First-principles data

We ran DFT (r2SCAN) on HfTiCoIn (P4mm, no. 99) and found that its absolute value of the spin moment μ$_S$ at the Ti site (SOC included) is 0.37 μB, its absolute value of the spin moment μ$_S$ at the Co site (SOC included) is 1.63 μB and its total spin magnetic moment with spin-orbit coupling is 2.11 μB per formula unit.
When Rb3La2CeTe6 (C2/m) is calculated with r2SCAN+rVV10, the absolute value of the spin moment μ$_S$ at the Ce site (SOC included) is 1.03 μB and the total spin magnetic moment with spin-orbit coupling is 0.99 μB per formula unit.
When Rb$_2$NpPuS$_4$ (P2/m, no. 10) is calculated with r2SCAN+rVV10, the absolute value of the spin moment μ$_S$ at the Np site (SOC included) is 3.48 μB, the absolute value of the spin moment μ$_S$ at the Pu site (SOC included) is 4.62 μB and the total spin magnetic moment with spin-orbit coupling is 8.72 μB per formula unit.
When Hf$_6$MnBi$_2$ (P-62m, no. 189) is calculated with DFT (r2SCAN), the absolute value of the spin moment μ$_S$ at the Mn site (SOC included) is 2.71 μB.
When BaCoPuO$_6$ (P-31c, no. 163) is calculated with r2SCAN+U, the absolute value of the spin moment μ$_S$ at the Pu site (SOC included) is 1.09 μB and the total spin magnetic moment with spin-orbit coupling is 0.96 μB per formula unit.
We ran DFT (r2SCAN) on Sr2ZnPtO6 (I4/m) and found that its absolute value of the spin moment μ$_S$ at the Pt site (SOC included) is 0.45 μB, its absolute value of the spin moment μ$_S$ at the O site (SOC included) is 0.14 μB and its total spin magnetic moment with spin-orbit coupling is 1.51 μB per formula unit.
When In2UBr6 (P21/c) is calculated with r2SCAN+U, the absolute value of the spin moment μ$_S$ at the U site (SOC included) is 1.85 μB and the total spin magnetic moment with spin-orbit coupling is 1.90 μB per formula unit.
When ytterbium oxyhydroxide (YbO(OH)) (Pnma, no. 62) is calculated with DFT (r2SCAN), the absolute value of the spin moment μ$_S$ at the Yb site (SOC included) is 0.86 μB and the total spin magnetic moment with spin-orbit coupling is 0.92 μB per formula unit.
We ran DFT (r2SCAN) on CoRh6Pt (C2/m) and found that its absolute value of the spin moment μ$_S$ at the Co site (SOC included) is 2.23 μB.
When ScCoIrGa (F-43m, no. 216) is calculated with DFT (r2SCAN), the absolute value of the spin moment μ$_S$ at the Co site (SOC included) is 1.16 μB.
We ran r2SCAN+rVV10 on Rb2MnSiTe4 (I-42m) and found that its absolute value of the spin moment μ$_S$ at the Mn site (SOC included) is 4.41 μB.
We ran r2SCAN+U on Ba3Bi2FeO9 (P-3m1) and found that its absolute value of the spin moment μ$_S$ at the Fe site (SOC included) is 3.90 μB.
We ran DFT (r2SCAN) on MnRhPt$_6$ (P4/mmm, no. 123) and found that its absolute value of the spin moment μ$_S$ at the Mn site (SOC included) is 4.09 μB and its absolute value of the spin moment μ$_S$ at the Rh site (SOC included) is 0.89 μB.
We ran DFT (r2SCAN) on MnFe$_2$PtN (P4/mmm, no. 123) and found that its absolute value of the spin moment μ$_S$ at the Mn site (SOC included) is 3.17 μB, its absolute value of the spin moment μ$_S$ at the Fe site (SOC included) is 2.72 μB, its absolute value of the spin moment μ$_S$ at the Pt site (SOC included) is 0.41 μB and its total spin magnetic moment with spin-orbit coupling is 9.60 μB per formula unit.
We ran r2SCAN+U on Pu$_2$NCl$_3$ (Iba2, no. 45) and found that its absolute value of the spin moment μ$_S$ at the Pu site (SOC included) is 4.14 μB and its absolute value of the spin moment μ$_S$ at the N site (SOC included) is 0.11 μB.
We ran DFT (r2SCAN) on Na$_4$Pu$_3$SbS$_8$ (R-3m, no. 166) and found that its absolute value of the spin moment μ$_S$ at the Pu site (SOC included) is 4.56 μB and its total spin magnetic moment with spin-orbit coupling is 14.55 μB per formula unit.
We ran DFT (r2SCAN) on MnRhIrPt (Pmmm) and found that its absolute value of the spin moment μ$_S$ at the Mn site (SOC included) is 3.76 μB.
We ran DFT (r2SCAN) on Ta$_8$Mn (I4/mmm, no. 139) and found that its absolute value of the spin moment μ$_S$ at the Mn site (SOC included) is 2.93 μB and its total spin magnetic moment with spin-orbit coupling is 1.92 μB per formula unit.
When RbCeMnTe$_3$ (Cmcm, no. 63) is calculated with r2SCAN+rVV10, the absolute value of the spin moment μ$_S$ at the Ce site (SOC included) is 1.03 μB and the absolute value of the spin moment μ$_S$ at the Mn site (SOC included) is 4.29 μB.
We ran DFT (r2SCAN) on Ti$_4$SiBi$_2$ (I4/mcm, no. 140) and found that its absolute value of the spin moment μ$_S$ at the Ti site (SOC included) is 0.48 μB.
When Sc5MnIr6 (Immm) is calculated with DFT (r2SCAN), the absolute value of the spin moment μ$_S$ at the Mn site (SOC included) is 4.06 μB, the absolute value of the spin moment μ$_S$ at the Ir site (SOC included) is 0.14 μB and the total spin magnetic moment with spin-orbit coupling is 4.61 μB per formula unit.
We ran DFT (r2SCAN) on Ce$_3$Pb$_4$Sn$_3$ (Cmmm, no. 65) and found that its absolute value of the spin moment μ$_S$ at the Ce site (SOC included) is 1.01 μB and its total spin magnetic moment with spin-orbit coupling is 1.18 μB per formula unit.
We ran r2SCAN+U+rVV10 on Cs$_3$Pb$_2$CuCl$_9$ (C2/m, no. 12) and found that its absolute value of the spin moment μ$_S$ at the Cu site (SOC included) is 0.54 μB.
When Cs$_2$RbUCl$_6$ (Pmmn, no. 59) is calculated with r2SCAN+U, the absolute value of the spin moment μ$_S$ at the U site (SOC included) is 2.60 μB and the total spin magnetic moment with spin-orbit coupling is 2.90 μB per formula unit.